Calculated properties

[r²SCAN] (0 0 1) BaPdGe surface (P213), 6.7 Å film: mean nearest-neighbour distance = 2.635 Å, slab thickness between the outermost nuclei = 5.139 Å, minimum nearest-neighbour distance = 2.378 Å
[r²SCAN] (0 1 0) KCNSe surface (Pbcm), 13.4 Å film: mean nearest-neighbour distance = 1.760 Å, slab thickness between the outermost nuclei = 12.55 Å, minimum nearest-neighbour distance = 1.177 Å
[r²SCAN] (10-11) Nb7Mn6 surface (R-3m), 4.2 Å film: mean nearest-neighbour distance = 2.618 Å, slab thickness between the outermost nuclei = 3.643 Å, minimum nearest-neighbour distance = 2.518 Å
[GGA-PBEsol] YNiSi (P-6m2), on the lattice of YAuSi: mean nearest-neighbour distance = 2.677 Å, avg. NN distance at the Ni site (3 neighbors) = 2.468 Å
[r²SCAN] (10-10) SrIn5 surface (P6/mmm), 9.0 Å film: mean nearest-neighbour distance = 3.109 Å, slab thickness between the outermost nuclei = 7.328 Å, minimum nearest-neighbour distance = 2.948 Å
[r²SCAN] ordered Mg0.4Zn0.6O (Imm2), -4.5% biaxial strain in the (001) plane, other dimensions held: mean nearest-neighbour distance = 1.905 Å, minimum first-shell distance around Mg = 1.897 Å, maximum first-shell Mg–neighbour separation r_max = 1.902 Å
[r²SCAN] SrCo2Ge2 (I4/mmm), on the lattice of SrRu2Ge2: mean nearest-neighbour distance = 2.565 Å, avg. NN distance at the Co site (4 neighbors) = 2.365 Å
[r²SCAN] (10-10) Hg2NbF6 surface (P-31m), 17.3 Å film: mean nearest-neighbour distance = 2.098 Å, slab thickness between the outermost nuclei = 15.97 Å, minimum nearest-neighbour distance = 1.902 Å
[r²SCAN] Au2Ag3NiIn2 (Amm2), on the lattice of Au2Cu3NiIn2: mean nearest-neighbour distance = 2.730 Å, avg. NN distance at the Ag site (12 neighbors) = 2.787 Å
[GGA-PBEsol] WCu2In (P4/mmm), on the lattice of WIr2In: mean nearest-neighbour distance = 2.743 Å, avg. NN distance at the Cu site (12 neighbors) = 2.808 Å
[HSE06+D3] ordered Ga0.5Sc0.5N (P-3m1), on the lattice of GaAlN2: mean nearest-neighbour distance = 1.897 Å, avg. NN distance at the Sc site (5 neighbors) = 2.034 Å
[r²SCAN] Zr2CO (R3m), on the lattice of Ti2CO: mean nearest-neighbour distance = 2.128 Å, avg. NN distance at the Zr site (6 neighbors) = 2.161 Å
[r²SCAN] B5Bi2As2Sb (R3m), +2% biaxial strain in the (0001) plane, other dimensions held: mean nearest-neighbour distance = 2.191 Å, minimum first-shell distance around Sb = 2.258 Å, maximum first-shell Sb–neighbour separation r_max = 2.284 Å
[r²SCAN] Sc2Si3 (Imm2), on the lattice of Y2Si3: mean nearest-neighbour distance = 2.588 Å, first-shell ⟨d⟩ at the Sc site = 3.014 Å
[r²SCAN] (0 1 0) BaSr2RhO5 surface (Immm), 5.9 Å film: mean nearest-neighbour distance = 2.125 Å, slab thickness between the outermost nuclei = 4.992 Å, minimum nearest-neighbour distance = 1.941 Å
[r²SCAN] IrPt2PdSi4 (Pm), +2% biaxial strain in the (010) plane, other dimensions held: mean nearest-neighbour distance = 2.433 Å, minimum first-shell distance around Pt = 2.437 Å, maximum first-shell Pt–neighbour separation r_max = 3.017 Å
[r2SCAN+rVV10] NbWSe2Te2 (P3m1), +1% biaxial strain in the (0001) plane, other dimensions held: mean nearest-neighbour distance = 2.658 Å, minimum first-shell distance around Te = 2.724 Å, maximum first-shell Te–neighbour separation r_max = 2.801 Å
[GGA-PBEsol] Fe4CoNi2 (Fmm2), +3% biaxial strain in the (001) plane, other dimensions held: mean nearest-neighbour distance = 2.430 Å, minimum first-shell distance around Co = 2.441 Å, maximum first-shell Co–neighbour separation r_max = 2.492 Å
[r²SCAN] (1 0 0) CaRhIrSn2 surface (P4/nmm), 8.8 Å film: mean nearest-neighbour distance = 2.698 Å, slab thickness between the outermost nuclei = 7.194 Å, minimum nearest-neighbour distance = 2.565 Å
[r²SCAN] Hf2NbSi (P4/mmm), on the lattice of Hf2NbGa: mean nearest-neighbour distance = 2.900 Å, avg. NN distance at the Si site (14 neighbors) = 3.089 Å
[HSE] LuScNb2O8 (I-4m2), on the lattice of LuScV2O8: mean nearest-neighbour distance = 1.850 Å, avg. NN distance at the Nb site (4 neighbors) = 1.798 Å
[r²SCAN] TiSn2Se6, 2D sheet, +1% biaxial strain in its plane: mean nearest-neighbour distance = 2.649 Å, thickness between the outermost atoms = 3.136 Å, minimum first-shell distance around Ti = 2.603 Å, maximum first-shell Ti–neighbour separation r_max = 2.623 Å
[GGA-PBEsol] gadolinium disilicate (Gd2Si2O7) (P21/c), (0 1 0)-oriented surface, 11.0 Å film: mean nearest-neighbour distance = 1.740 Å, slab thickness between the outermost nuclei = 9.855 Å, minimum nearest-neighbour distance = 1.615 Å
[GGA-PBEsol] gallium monosulfide (GaS) (Pnnm) (remark: doubtful): mean nearest-neighbour distance = 2.327 Å, unit-cell parameter a = 4.556 Å, lattice parameter b = 9.599 Å, avg. NN distance at the Ga site (4 neighbors) = 2.374 Å
[HSE] MgHgS2 (Pmn21), on the lattice of MgHgSe2: mean nearest-neighbour distance = 2.425 Å, first-shell ⟨d⟩ at the S site = 2.779 Å
[r²SCAN] YNi2Pb (P63/mmc), on the lattice of YNi2Ga: mean nearest-neighbour distance = 2.577 Å, avg. NN distance at the Pb site (6 neighbors) = 2.521 Å
[GGA-PBEsol] Ta6NiPt3 (Amm2), +1.5% biaxial strain in the (100) plane, other dimensions held: mean nearest-neighbour distance = 2.714 Å, minimum first-shell distance around Pt = 2.662 Å, maximum first-shell Pt–neighbour separation r_max = 3.314 Å
[r²SCAN] SrPd3B (Imma), on the lattice of SrNi3B: mean nearest-neighbour distance = 2.258 Å, avg. NN distance at the Pd site (2 neighbors) = 2.093 Å
[GGA-PBEsol] ZrNb2CrC4 (R3m), (11-20) surface, 6.3 Å film: mean nearest-neighbour distance = 2.041 Å, slab thickness between the outermost nuclei = 4.756 Å, minimum nearest-neighbour distance = 1.881 Å
[r²SCAN] CdZn3S2Se2 (Amm2), on the lattice of MgZn3S2Se2: mean nearest-neighbour distance = 2.384 Å, avg. NN distance at the Cd site (4 neighbors) = 2.530 Å
[r²SCAN] Ga2Al2P3Sb (Amm2), on the lattice of Ga2Al2As3Sb: mean nearest-neighbour distance = 2.466 Å, avg. NN distance at the P site (4 neighbors) = 2.474 Å
[GGA-PBEsol] (1 1 0) Ti3Fe4Ga surface (P4/mmm), 8.2 Å film: mean nearest-neighbour distance = 2.435 Å, slab thickness between the outermost nuclei = 6.840 Å, minimum nearest-neighbour distance = 2.402 Å